Calculated properties

Within HSE06, AgSbSO2F6 (space group P21/c) is found to have a theoretical least direct gap of 4.29 eV, a theoretical band gap with spin-orbit coupling of 4.16 eV and a theoretical least direct gap with spin-orbit coupling of 4.16 eV.